{"compound": "NiFe₂TiO₆", "space_group": "R3", "method": "r2SCAN-L", "DOS within ~0.2 eV of EF [states/eV per atom]": 0.928, "spin polarization P close to the Fermi level [%]": -15.46, "maximum spin magnetic moment on a single atom [Bohr magnetons]": 3.739}
{"compound": "Pd₃In₇", "space_group": "Im3̄m", "method": "r²SCAN", "B0 [GPa]": 86}
{"compound": "AgIrS2", "space_group": "P21/m", "method": "HSE06 + SOC", "intrinsic S(900 K) along the σ_max axis [uV/K]": -357, "Seebeck coefficient S of the undoped material at 900 K along the axis of second-highest conductivity [uV/K]": -552, "zero-doping Seebeck coefficient at 900 K in the third most conductive principal direction [uV/K]": -492}
{"compound": "defect chalcopyrite CdAl₂Se₄", "space_group": "I4̄", "method": "HSE06+BSE", "RI at 589 nm (incl. excitons)": 2.721}
{"compound": "K₂YO₆Br", "space_group": "Fm3̄m", "method": "r²SCAN", "remark": "doubtful: two programs disagree under PBEsol", "computed smallest direct gap [eV]": 1.329}
{"compound": "CaFe₄Sb₁₂ skutterudite", "method": "r²SCAN", "abs(m_spin) on Fe (SOC) [Bohr magnetons]": 1.46}
{"compound": "Ti₁₉Si₈", "space_group": "Cmmm", "method": "r²SCAN", "atomic volume [A^3/atom]": 15.8}
{"compound": "β-Ga₂O₃", "system": "rhodium dopant on a gallium site (Rh_Ga) (6-fold site), substituted fraction x = 1/12", "method": "LDA", "remark": "doubtful: it includes the strain energy of another functional's geometry", "energy of substitution [eV]": 3.27}
{"compound": "Ba₃FeO₅", "space_group": "Pnma", "method": "r2SCAN+U", "net spin moment [μB per atom]": 0.00}
{"compound": "Pd₈Au₂Te", "space_group": "C2/m", "method": "r²SCAN", "remark": "metallic, and in good metals electrons carry most of the heat", "bulk-to-shear modulus ratio": 4.93, "compressional wave velocity [km/s]": 4.01, "transverse wave speed cT [km/s]": 1.60, "average speed of sound [km/s]": 1.82, "θD [K]": 215, "minimum lattice thermal conductivity κ_min [W m⁻¹ K⁻¹]": 0.63}
{"compound": "SrEr₂S₄", "space_group": "Pnma", "method": "r²SCAN", "root-mean-square displacement of sulfur atoms along a at 298 K [angstrom]": 0.094, "b-axis RMS displacement of S at 298 K [angstrom]": 0.083, "rms displacement of S along c at 298 K [angstrom]": 0.090}
{"compound": "Y₂NiAl₄Si₂", "space_group": "I4/mmm", "method": "r²SCAN", "B0 [GPa]": 101}
{"compound": "Sb₃Te₂Se₂", "space_group": "C2/m", "method": "HSE06", "E_form [eV atom⁻¹]": -0.10}
{"compound": "AgMgAsO₄", "space_group": "I4̄", "system": "chromium dopant on a magnesium site (Cr_Mg), in equilibrium with the host's decomposition products", "method": "r2SCAN with HSE06 band edges", "remark": "further charges may be stable", "E_form at the VBM (q = 0) [eV]": 2.37}
{"compound": "La₄Ni₂HfTiO₁₂", "space_group": "P1̄", "method": "a learned potential, harmonic, on a structure that the potential relaxed and DFT didn't", "lowest zone-center optical phonon frequency (MLIP, imaginary shown as negative) [1/cm]": -159, "highest zone-centre mode wavenumber from an ML force field neglecting LO/TO splitting [1/cm]": 798, "lowest phonon frequency at cell-doubling wavevectors from a machine-learning potential (negative if imaginary) [1/cm]": -159, "largest imaginary phonon frequency from a machine-learning potential (given as negative, 0 if none) [1/cm]": -159, "phonon ω_max (MLIP) [1/cm]": 800}
{"compound": "KPb2NpCl8", "space_group": "P2/m", "method": "HSE06", "computed smallest direct gap [eV]": 3.06}
{"compound": "Ba₂SrBiO₆", "space_group": "P2₁/c", "method": "r²SCAN", "root-mean-square displacement of bismuth atoms along a at 298 K [angstrom]": 0.077, "b-axis RMS displacement of Bi at 298 K [angstrom]": 0.074, "rms displacement of Bi along c at 298 K [angstrom]": 0.075, "root-mean-square displacement of oxygen atoms along a at 298 K [angstrom]": 0.121, "b-axis RMS displacement of O at 298 K [angstrom]": 0.126, "rms displacement of O along c at 298 K [angstrom]": 0.124}
{"compound": "AsSb₃Se₄Te₂", "space_group": "Pm", "method": "rev-vdW-DF2", "E_form [eV atom⁻¹]": -0.15}
{"compound": "Cs3Hf3Ge3TaO16", "space_group": "R3m", "method": "r2SCANh", "atomic volume [A^3/atom]": 21.2}
{"compound": "vertical SnS/SiH heterostructure of monolayers", "method": "r2SCAN+rVV10", "binding energy per unit area [meV/Å^2]": 10.0, "interlayer separation [angstrom]": 2.71, "interface dipole energy [eV]": 0.0547}
{"compound": "GeGaAsS", "space_group": "P3m1", "method": "r2SCAN+D3(BJ)", "computed electronic band gap [eV]": 1.14}
{"compound": "Ti₃InO", "space_group": "Cmcm", "method": "r²SCAN", "frequency-pressure slope of the highest phonon mode [cm-1/GPa]": 4.9, "γi of the highest-frequency mode": 1.24, "lowest mode gamma of vibrations at 50 cm-1 or higher": 0.9, "bulk modulus B [GPa]": 140}
{"compound": "MoC", "space_group": "P6̄m2", "system": "constrained to the VC lattice", "method": "GGA-PBEsol", "B0 [GPa]": 594}
{"compound": "V₅Cr", "space_group": "Cmmm", "method": "r²SCAN", "N(EF) [per eV per atom]": 1.26}
{"compound": "La₄GeSbS₂", "space_group": "P2/m", "method": "r2SCAN+rVV10", "interband ε2 at 0.5 eV": 2.7, "interband ε2 at 0.75 eV": 2.4, "interband ε2 at 1 eV": 5.5, "interband ε2 at 1.25 eV": 8.1, "interband ε2 at 1.5 eV": 9.0, "interband ε2 at 2 eV": 6.4}
{"compound": "Cu₇Mn₁₁O₂₄", "space_group": "C2/m", "method": "r2SCAN+U", "magnetization [T]": 0.96, "spin polarization of the density of states at the Fermi level [%]": 100}
{"compound": "Ba₃Co₂RuO₉", "space_group": "Cm", "system": "T/K = 300", "method": "r2SCAN+U", "median free path of the heat carriers [nm]": 26, "v_median of heat-carrying phonons [km/s]": 2.7, "median phonon scattering time for heat-carrying modes [ps]": 10}
{"compound": "Sc₅Ge₃", "space_group": "P6₃/mcm", "method": "r²SCAN", "EFG tensor eigenvalue Vzz for Ge [×10²¹ V/m²]": 8.13, "EFG asymmetry parameter η at the Ge site": 0.05, "Ge NQCC (absolute value) [MHz]": 38.5, "highest ν_NQR(Ge) [MHz]": 6.42}
{"compound": "La3Cu3Sb4", "space_group": "I-43d", "method": "r²SCAN", "energy above hull (E_hull) [meV atom⁻¹]": 0.0, "cohesive energy (E_coh) [eV atom⁻¹]": 4.32, "theoretical density [g/cm3]": 7.52, "formation energy with SOC [eV atom⁻¹]": -0.953}
{"compound": "Al(IO₃)₃", "space_group": "P6₃", "method": "r²SCAN", "Fröhlich coupling constant α for electrons": 1.86, "electron polaron stabilization energy [meV]": 126, "conduction-band polaron mass [m0]": 1.2, "average energy of the polar longitudinal-optic modes [meV]": 66}
{"compound": "MnSbTe4", "space_group": "C2/m", "method": "r2SCAN+rVV10", "EFG tensor eigenvalue Vzz for Mn [×10²¹ V/m²]": -0.44, "EFG asymmetry parameter η at the Mn site": 0.59, "Mn NQCC (absolute value) [MHz]": 3.49, "highest ν_NQR(Mn) [MHz]": 0.989, "EFG tensor eigenvalue Vzz for Sb [×10²¹ V/m²]": -3.82, "EFG asymmetry parameter η at the Sb site": 0.67}
{"compound": "La₂FeRuSi₄", "space_group": "Amm2", "method": "r²SCAN", "E_form [eV atom⁻¹]": -0.71}